Simulation summary

Crystal & Space group & Method & RI at 589 nm (24° from the c axis) & b-axis refractive index at 589 nm & RI at 589 nm (vibration direction 43° from a) \\
\hline
monoclinic Pb$_6$SeS$_5$ & C2/m & r2SCAN+rVV10 shifted to the HSE06 gap & 4.63 & 4.63 & 4.64 \\